Simulation summary

Q: What does DFT-PBEsol give for CV$_{2}$ (P$\bar{3}$m1, #164)?
A: The unit cell volume is 31.72 Å³ and the number of formula units Z is 1.

Task: estimate the r2SCAN+rVV10 result for Be$_{3}$HgS$_{4}$ (P$\bar{4}$3m, #215).
Answer: volume of the unit cell (Z = 1) 134.9 Å³ and volume per atom 16.87 Å³

Q: What does Stillinger-Weber (force field) give for Hg$_{2}$Cd$_{3}$Te$_{5}$ (R3m, #160)?
A: The unit cell volume (hexagonal axes, 30 atoms) is 1016 Å³ and the volume per atom is 33.87 Å³.

Task: estimate the DFT-r2SCAN result for NiRu$_{2}$Al$_{3}$ (Cmmm, #65).
Answer: conventional cell volume (Z = 2) 153.1 Å³

Task: estimate the optB88-vdW result for TiSSe (P3m1, #156).
Answer: unit cell volume 62.98 Å³, number of formula units Z 1 and volume per atom 20.99 Å³

Task: estimate the rVV10 result for InGaSe$_{2}$ (Cm, #8).
Answer: unit cell volume 212.4 Å³, number of formula units Z 2 and volume per atom 26.55 Å³

Task: estimate the rev-vdW-DF2 result for LiNiI$_{4}$ (P2/m, #10).
Answer: unit cell volume (Z = 1) 175.0 Å³

Task: estimate the DFT-HSE06 result for Mg$_{2}$HgZn$_{2}$Te$_{5}$ (R3m, #160).
Answer: volume of the unit cell (hexagonal axes, 30 atoms) 964.6 Å³

Q: What does WC give for rock-salt PbTe (Fm$\bar{3}$m, #225)?
A: The volume of the conventional unit cell (Z = 4) is 266.0 Å³.

Q: What does DFT-PBEsol give for NbCd$_{3}$ (Pm$\bar{3}$m, #221)?
A: The unit cell volume is 75.23 Å³ and the number of atoms in the cell is 4.

Q: What does r2SCAN+rVV10 give for KHf$_{3}$N$_{4}$ (R$\bar{3}$m, #166)?
A: The cell volume (hexagonal axes) is 315.4 Å³, the number of formula units Z is 3 and the volume per atom is 13.14 Å³.

Q: What does DFT-r2SCAN give for BaRu$_{2}$Sn$_{2}$ (Fddd, #70)?
A: The cell volume is 1010 Å³ and the number of formula units Z is 8.

Task: estimate the r2SCANh result for B1 PbS.
Answer: volume of the unit cell (8 atoms) 212.6 Å³

Q: What does rev-vdW-DF2 give for Au$_{2}$TeBr$_{6}$ (R$\bar{3}$, #148) (remark: doubtful)?
A: The cell volume V (hexagonal axes, 27 atoms) is 793.6 Å³.

Q: What does rVV10 give for Y$_{2}$Sc$_{2}$CAs$_{2}$ (I4/mmm, #139)?
A: The unit cell volume (14 atoms) is 289.2 Å³ and the volume per atom is 20.66 Å³.

Task: estimate the DFT-PBEsol result for Hf2CoN (Cmcm).
Answer: cell volume V (Z = 4) 216.6 Å³

Q: What does DFT-r2SCAN give for Ba$_{4}$AsBiO (I4mm, #107)?
A: The unit cell volume (14 atoms) is 500.5 Å³.

Q: What does DFT-r2SCAN give for Ba3O(TeO3)2 (P2/c)?
A: The unit cell volume is 492.5 Å³ and the number of atoms in the cell is 24.

Task: estimate the DFT-r2SCAN result for Hf$_{3}$Sb (I$\bar{4}$, #82).
Answer: cell volume (Z = 8) 710.7 Å³ and volume per atom 22.21 Å³

Task: estimate the DFT-PBE result for Cd3S2Te (P3m1).
Answer: cell volume 175.1 Å³ and number of atoms in the cell 6

Task: estimate the DFT-r2SCAN result for HoP$_{5}$ (P2$_{1}$/m, #11).
Answer: volume of the unit cell 242.2 Å³ and number of atoms in the cell 12

Q: What does EAM (force field) give for CoNiAl (P3m1, #156)?
A: The volume of the unit cell is 35.17 Å³, the number of atoms in the cell is 3 and the volume per atom is 11.72 Å³.

Q: What does DFT-HSE06 give for ScRhZn$_{3}$Cd (R3m, #160)?
A: The volume of the conventional unit cell (hexagonal axes, Z = 3) is 285.8 Å³.

Q: What does DFT-PBEsol give for WTiO4 (Cmmm)?
A: The unit-cell volume is 128.6 Å³ and the number of atoms in the cell is 12.

Q: What does PET-MAD-S 1.6 (machine-learned potential) give for Zn$_{2}$Al (Cmmm, #65)?
A: The volume of the unit cell is 178.9 Å³ and the number of atoms in the cell is 12.

Q: What does PET-OMAD-S (machine-learned potential) give for BaSrCdAs2 (Cmc21)?
A: The volume of the conventional unit cell (20 atoms) is 591.4 Å³ and the volume per atom is 29.57 Å³.

Task: estimate the r2SCAN+rVV10 result for PtSnSbS$_{4}$Cl$_{3}$ (P$\bar{1}$, #2).
Answer: conventional cell volume (Z = 2) 506.2 Å³

Q: What does DFT-PBE give for cubic VN?
A: The conventional cell volume (8 atoms) is 70.31 Å³.

Q: What does r2SCAN+rVV10 give for Np2Br3Cl3 (P-6)?
A: The conventional cell volume is 218.2 Å³, the number of atoms in the cell is 8 and the volume per atom is 27.28 Å³.

Task: estimate the DFT-PBEsol result for InN.
Answer: unit-cell volume (Z = 2) 61.64 Å³

Task: estimate the MACE-MPA-0+D3(BJ) (machine-learned potential) result for ferroelectric LiTaO$_{3}$.
Answer: cell volume (hexagonal axes) 317.2 Å³ and number of atoms in the cell 30

Task: estimate the MACE-MPA-0 (machine-learned potential) result for Ir$_{2}$Pt$_{7}$ (P$\bar{3}$1m, #162).
Answer: conventional cell volume 138.0 Å³, number of atoms in the cell 9 and volume per atom 15.33 Å³